Calculated properties

LDA (VWN) predicts that FeGa2Al6 [P-62m, no. 189] (moments aligned in the same direction) has a magnetic moment of 0.03 μ_B/atom.

r2SCAN predicts that Y2Ni3P [Fmmm, no. 69] has an ε2^inter(0.5 eV) of 95, an ε2^inter(0.75 eV) of 56, an ε2^inter(1 eV) of 49, an ε2^inter(1.25 eV) of 36, an ε2^inter(1.5 eV) of 31 and an ε2^inter(2 eV) of 20.

PBEsol predicts that Cu [Fm-3m] (-1% uniaxial strain along [001]) has a 300 K lattice-scattering resistivity in the basal plane of 1.641 μΩ-cm, a phonon contribution to the c-axis resistivity at room temperature of 1.649 μΩ-cm, a λ of 0.119 and an electron MFP at room temperature of 41.11 nm. In the lab, unstrained Cu (Fm-3m) shows a resistivity of 1.72 μΩ cm (bulk) and an electron–phonon coupling constant of 0.13 (average over Fermi surface). In the lab, unstrained Cu (cubic, Fm-3m) shows a resistivity of 1.68 μΩ cm (293 K).

HSE06 + SOC predicts that electrons in scheelite-type sodium technetate(VII) [I4_1/a, no. 88] has a Seebeck coefficient S at T = 900 K and doping concentration 1e+18 cm⁻³ of -759 μV/K, a Seebeck coefficient S at T = 900 K and doping concentration 1e+19 cm⁻³ of -561 μV/K, a Seebeck coefficient S at T = 900 K and doping concentration 1e+20 cm⁻³ of -363 μV/K and a Seebeck coefficient S at T = 900 K and doping concentration 1e+21 cm⁻³ of -175 μV/K.

RPA@r2SCAN gives Pt2CuGa [P4/mmm, no. 123] a formation energy per atom of -0.53 eV atom⁻¹.

vdW-DF-cx gives yttrium nickel borocarbide [I4/mmm, no. 139] a magnetic moment of 0.00 μ_B/atom.

r2SCAN predicts that Pd8AlSb2 [C2/m, no. 12] has a D(EF) with spin-orbit interaction of 0.35 per eV per atom.

r2SCAN predicts that MoSi2-type FeAl2 [I4/mmm, no. 139] has a maximum local magnetic moment of 0.91 μ_B, a volume magnetization μ0M of 0.00 T, an absolute value of the spin polarization at EF of 0.00 % and an energetic preference for ferromagnetism over the lowest-lying alternative ordering of -18 meV per magnetic atom.

r2SCAN gives YSc2S2 [R-3m] a volume-normalized absorption cross section of a small nanosphere in water (400–700 nm) of 33 μm²/μm³ and a volume-normalized absorption cross section of a small nanosphere in water (700–1350 nm) of 6.8 μm²/μm³.

r2SCAN+rVV10 gives In3HfF7 [Cm, no. 8] an energy above the convex hull of 85 meV atom⁻¹, an E_coh per atom of 4.72 eV atom⁻¹, a calculated density of 5.24 g/cm^3 and a formation energy with SOC of -2.817 eV atom⁻¹.

r2SCAN predicts that AgAl3 [P-1, no. 2] has a lightness in the CIE L*a*b* color space of 90, an a* of 1, a colour coordinate b* of -1 and a C* (CIELAB color) of 2.

r2SCAN+U and HSE06 gives Zn2Fe3RhO8 [R-3m, no. 166] a largest ωLO among the polar modes of 654 cm-1.

r2SCAN with HSE06 band edges predicts that Li replacing Sr in Sr6Sc2Al4O15 [C2, no. 5] (4c lattice site at (0.17, 0.53, 0.5) in reduced coordinates) has an acceptor ionization energy (-1/0) of 1.32 eV and an acceptor level (-1/0) below Ec of 4.45 eV.

r2SCAN+rVV10 gives Ag2ZnGeSeS3 [Cm, no. 8] a K0 of 66 GPa.

r2SCAN with HSE06 band edges gives a vacant F site in CaCuSF [P4/nmm, no. 129] a zero-phonon line for hole capture in charge state 0 of 2.10 eV, a lattice reorganization energy λ (h⁺ capture, initial q = 0) of 0.84 eV, a mean phonon energy of the q → q + 1 hole-capture transition with q = 0 of 29 meV, a lower limit of the Huang-Rhys parameter for hole capture at q = 0 of 28.9, a classical hole capture barrier (q = 0) of 0.47 eV and a vertical emission energy for radiative hole capture by the 0 state of 1.26 eV.

HSE06 gives Zn4NiAgGa2 [P4/mmm, no. 123] a density of states within about 0.2 eV of the Fermi energy of 0.245 states/eV per atom.